Calculated properties

Calculations on the Ta-Au-Zn compound TaAu₂Zn (P4/mmm) with DFT (r2SCAN) yield a wavelength (dip in reflectance) of 430 nm and a reflectance (dip in reflectance) of 41 %. Calculations on the copper gold fluoride CuAuF₄ (I4/mcm) with DFT (r2SCAN) yield a wavelength (dip in reflectance) of 500 nm and a reflectance (dip in reflectance) of 2 %. With DFT (r2SCAN), we obtain for the Sc-Ru-Al compound ScRuAl (Pnma) a wavelength (dip in reflectance) of 610 nm and a reflectance (dip in reflectance) of 54 %. Calculations on the Y-Mg compound YMg₅ (P6̄2m) with DFT (r2SCAN) yield a wavelength (dip in reflectance) of 650 nm and a reflectance (dip in reflectance) of 66 %. With DFT (r2SCAN), we obtain for the Ba-Ca-Ag-Zn compound BaCaAgZn (F4̄3m) a wavelength (dip in reflectance) of 520 nm and a reflectance (dip in reflectance) of 40 %. With DFT (r2SCAN), we obtain for the zirconium cobalt boride ZrCo₃B (Pm3̄m) a wavelength (dip in reflectance) of 630 nm and a reflectance (dip in reflectance) of 49 %. With r2SCAN+rVV10, we obtain for La4SnAs2Se (P2/m) a wavelength (dip in reflectance) of 650 nm and a reflectance (dip in reflectance) of 31 %. Calculations on the Li-Mg-Rh compound LiMg₂Rh (Fm3̄m) with DFT (r2SCAN) yield a wavelength (dip in reflectance) of 430 nm and a reflectance (dip in reflectance) of 51 %. Calculations on the yttrium nickel indium silicide Y₃NiIn₃Si₂ (P6̄2m) with DFT (r2SCAN) yield a wavelength (dip in reflectance) of 650 nm and a reflectance (dip in reflectance) of 47 %. Calculations on the Mg-Cu-Ga compound Mg₃Cu₂Ga₄ (C2/m) with DFT (r2SCAN) yield a wavelength (dip in reflectance) of 750 nm and a reflectance (dip in reflectance) of 63 %. With DFT (r2SCAN), we obtain for EuMo2Ge2N (P4/mmm) a wavelength (dip in reflectance) of 420 nm and a reflectance (dip in reflectance) of 47 %. With DFT (r2SCAN), we obtain for the calcium yttrium silver germanide CaYAgGe (F4̄3m) a wavelength (dip in reflectance) of 620 nm and a reflectance (dip in reflectance) of 43 %. Calculations on LaTeS (P4/nmm) with r2SCAN+rVV10 yield a wavelength (dip in reflectance) of 460 nm and a reflectance (dip in reflectance) of 20 %. With DFT (r2SCAN), we obtain for orthorhombic tricopper germanide a wavelength (dip in reflectance) of 650 nm and a reflectance (dip in reflectance) of 49 %. With r2SCAN+rVV10, we obtain for the actinium rhodium bromide Ac₂RhBr (R3̄m) a wavelength (dip in reflectance) of 550 nm and a reflectance (dip in reflectance) of 30 %. With r2SCAN+rVV10, we obtain for Y4AsTe2Se (P2/m) a wavelength (dip in reflectance) of 470 nm and a reflectance (dip in reflectance) of 21 %. With DFT (r2SCAN), we obtain for the scandium manganese zinc carbide Sc₂MnZnC (P4/mmm) a wavelength (dip in reflectance) of 620 nm and a reflectance (dip in reflectance) of 41 %. Calculations on the Hf-Pd-Ag compound HfPd₅Ag₂ (I4/mmm) with DFT (r2SCAN) yield a wavelength (dip in reflectance) of 690 nm and a reflectance (dip in reflectance) of 56 %. Calculations on Ba₄PbTeBr₂ (P2/m) with r2SCAN+rVV10 yield a wavelength (dip in reflectance) of 440 nm and a reflectance (dip in reflectance) of 19 %. Calculations on the Y-Hf-Rh-Ga compound Y₂HfRh₅Ga₂ (P4/mbm) with DFT (r2SCAN) yield a wavelength (dip in reflectance) of 420 nm and a reflectance (dip in reflectance) of 37 %. Calculations on the Ti-Rh-Ir compound Ti₄RhIr₂ (R3̄m) with DFT (r2SCAN) yield a wavelength (dip in reflectance) of 520 nm and a reflectance (dip in reflectance) of 47 %. With DFT (r2SCAN), we obtain for the La-Cu-Al compound La₂Cu₃Al₅ (Ibam) a wavelength (dip in reflectance) of 740 nm and a reflectance (dip in reflectance) of 49 %. With DFT (r2SCAN), we obtain for Hf2MnIr (Fm-3m) a wavelength (dip in reflectance) of 610 nm and a reflectance (dip in reflectance) of 49 %. With DFT (r2SCAN), we obtain for Sr2Ni3AuSb4 (P-4m2) a wavelength (dip in reflectance) of 510 nm and a reflectance (dip in reflectance) of 36 %. With DFT (r2SCAN), we obtain for the Mg-Nb-Ni compound MgNbNi₂ (P4/mmm) a wavelength (dip in reflectance) of 480 nm and a reflectance (dip in reflectance) of 46 %. Calculations on La4GeTeSe2 (P2/m) with r2SCAN+rVV10 yield a wavelength (dip in reflectance) of 400 nm and a reflectance (dip in reflectance) of 25 %. With DFT (r2SCAN), we obtain for the copper nickel cobalt sulfide CuNiCoS₄ (Imma) a wavelength (dip in reflectance) of 690 nm and a reflectance (dip in reflectance) of 43 %. Calculations on the strontium palladium gallium germanide SrPd₂GaGe (P4/nmm) with DFT (r2SCAN) yield a wavelength (dip in reflectance) of 400 nm and a reflectance (dip in reflectance) of 32 %. Calculations on Ag3SiS4 (I-42m) with DFT (r2SCAN) yield a wavelength (dip in reflectance) of 700 nm and a reflectance (dip in reflectance) of 5 %. Calculations on the zirconium niobium carbide Zr₄NbC₅ (I4/mmm) with DFT (r2SCAN) yield a wavelength (dip in reflectance) of 400 nm and a reflectance (dip in reflectance) of 39 %. Calculations on the Mg-Ni-Zn compound MgNi₆Zn₆ (Immm) with DFT (r2SCAN) yield a wavelength (dip in reflectance) of 440 nm and a reflectance (dip in reflectance) of 46 %. Calculations on La₄SI₅ (C2/m) with r2SCAN+rVV10 yield a wavelength (dip in reflectance) of 430 nm and a reflectance (dip in reflectance) of 13 %.